Simulation summary

Calculations on a sheet of PtS2 (P-3m1) (4 layers) with DFT-LDA yield an energy of cleavage of 0.33 J/m².
Calculations on an ultrathin sheet of Mg₂H₂O₃ (P3̄m1, No. 164) (1 layer) with r2SCAN+D3(BJ) yield an energy of cleavage of 0.59 J/m².
Calculations on an ultrathin sheet of gray arsenic (3 layers) with DFT-LDA yield an energy of cleavage of 0.67 J/m².
With DFT-LDA, we obtain for an ultrathin sheet of 1T-platinum(IV) selenide (P3̄m1, No. 164) (4 layers) an energy of cleavage of 0.45 J/m².
Calculations on an ultrathin sheet of ZrSn₂PtSe₈ (P2/m, No. 10) (1 layer) with PET-MAD-S 1.6+D3(BJ) (machine-learned potential) yield an energy of cleavage of 0.32 J/m².
With MACE-MPA-0+D3(BJ) (machine-learned potential), we obtain for an ultrathin sheet of Hf₂ZrTi₂S₁₀ (C2, No. 5) (1 layer) an energy of cleavage of 0.40 J/m².
With r2SCAN+rVV10, we obtain for a sheet of TiAsCl (P3m1) (3 layers) an energy of cleavage of 0.32 J/m².
With PBEsol+D3(BJ), we obtain for an ultrathin sheet of InGaSe₂ (R3m, No. 160) (2 layers) an energy of cleavage of 0.51 J/m².
With DFT-LDA, we obtain for a sheet of ZrSeTe (P3m1) (2 layers) an energy of cleavage of 0.26 J/m².
Calculations on an ultrathin sheet of Sr₂CuO₂I₂ (I4/mmm, No. 139) (2 layers) with PBE+D3(BJ) yield an energy of cleavage of 0.33 J/m².
With rev-vdW-DF2, we obtain for an ultrathin sheet of 2H-tungsten(IV) telluride (P6₃/mmc, No. 194) (3 layers) an energy of cleavage of 0.38 J/m².
With PET-OMat-S+D3(BJ) (machine-learned potential), we obtain for an ultrathin sheet of Sn₄Se₅S₃ (Cm, No. 8) (1 layer) an energy of cleavage of 0.34 J/m².